Ba4Zn3F14 (P-62m)
functional: r²SCAN
largest n3r over the permittivity along the field: 0.02 pm/V